Computed values

CaSn3 (Pm-3m) | r2SCAN meta-GGA | magnetic moment: 0.00 μB per formula unit
Nb-Co-Be compound Nb4CoBe (F-43m, no. 216) | r2SCAN meta-GGA | magnetic moment: 1.3 μB per formula unit
NbTe3 (P21/m) | vdW-DF3-opt2 | magnetic moment: 0.00 μB per formula unit
LaMn2In2B (P4/mmm) | DFT-LDA (remark: another spin order may be lower) | magnetic moment: 4.24 μB per formula unit
RuKH2Cl8 (P-1, no. 2) | r2SCAN+rVV10 | magnetic moment: 0.00 μB per formula unit
ScRhP (P-62m) | r2SCAN meta-GGA | magnetic moment: 0.00 μB per formula unit
CsZn3I7 (cesium zinc iodide) (P3m1, no. 156) | r2SCAN+rVV10 | magnetic moment: 0.00 μB per formula unit
CrMnTe2 (chromium manganese telluride) (P4/mmm, no. 123) | DFT (PBE) (remark: another spin order may be lower) | magnetic moment: 8.63 μB per formula unit